DFT-LDA gives C [Fd-3m] a conventional cell volume (8 atoms) of 44.07 Å³. r²SCAN predicts that Sn3Ni2Co [P-3m1] has a conventional cell volume (6 atoms) of 92.73 Å³. r²SCAN predicts that PtCaAs [I41md] has a conventional cell volume of 254.8 Å³ and a number of atoms in the cell of 12. MACE-MPA-0 (machine-learned potential) predicts that ZrTaCSi [R3m] has a conventional cell volume (hexagonal axes) of 180.3 Å³ and a number of formula units Z of 3. PET-MAD-S 1.6 (machine-learned potential) gives V3InC2 [P63/mmc] a conventional cell volume of 141.3 Å³ and a number of atoms in the cell of 12. GGA-PBEsol predicts that Al2In4P3Sb2As [R3] has a conventional cell volume (hexagonal axes) of 963.1 Å³ and a number of formula units Z of 3. r2SCAN+rVV10 gives Ba2BS6 [P21/c] a conventional cell volume of 1808 Å³ and a number of formula units Z of 8. r²SCAN predicts that Ni4CoSi10 [Immm] has a conventional cell volume of 383.6 Å³ and a number of atoms in the cell of 30. PET-OMat-S (machine-learned potential) gives FePd6Ag [P4/mmm] a conventional cell volume of 122.1 Å³, a number of formula units Z of 1 and a volume per atom of 15.27 Å³. r²SCAN predicts that Ni2La7Te2 [Imm2] has a conventional cell volume (Z = 2) of 683.8 Å³. r²SCAN predicts that IrSb [P63/mmc] has a conventional cell volume (4 atoms) of 78.16 Å³. vdW-DF2 gives TiW4C5 [Amm2] a conventional cell volume of 223.8 Å³, a number of atoms in the cell of 20 and a volume per atom of 11.19 Å³.